With r2SCAN+rVV10, we obtain for C11H14CuN4O7 in P-1, no. 2 an avg. Bader vol. (Cu) of 10.5 Å³, an avg. Bader vol. (C) of 8.3 Å³, an avg. Bader vol. (O) of 17.2 Å³, an avg. Bader vol. (N) of 13.2 Å³ and an avg. Bader vol. (H) of 3.6 Å³.